DFT results

| compound | symmetry | functional | result |
|---|---|---|---|
| SrBrI | P4/nmm | r²SCAN+D3(BJ) | volume of the unit cell (6 atoms) 206.0 Å³ |
| Sc7In | Fm-3m | r2SCAN | unit cell volume 774.7 Å³; number of atoms in the cell 32 |
| Ti4WGe5Sb5 | P4/n | r2SCAN | unit cell volume (30 atoms) 557.7 Å³ |
| Li2ZnCrF7 | Ima2 | PBE+U | unit-cell volume (44 atoms) 554.0 Å³ |
| AuCoS2 | R-3m | B1WC | cell volume (hexagonal axes, 12 atoms) 195.1 Å³ |
| RuPd3 | Pm-3m | OFR2 | unit cell volume (4 atoms) 57.11 Å³; volume per atom 14.28 Å³ |
| RbTlPb2Cl6 | R3 | r2SCAN | unit cell volume (hexagonal axes, Z = 3) 1025 Å³ |
| Ag2Au2SnSb | P4mm | HISS+SOC | volume of the unit cell (Z = 1) 121.9 Å³ |
| Li2Gd3Au7Sn2 | Pnnm | PBE+U | unit cell volume (Z = 2) 595.3 Å³; volume per atom 21.26 Å³ |
| CsCu2TaTe2S2 | Ama2 | r²SCAN+rVV10 | unit cell volume 898.9 Å³; number of atoms in the cell 32 |
| VNbMoRu3 | P4mm | PBEsol | unit cell volume 86.18 Å³; number of formula units Z 1 |
| lutetium scandate (LuScO3) | Pnma | r2SCAN | unit cell volume 238.0 Å³; number of formula units Z 4; volume per atom 11.90 Å³ |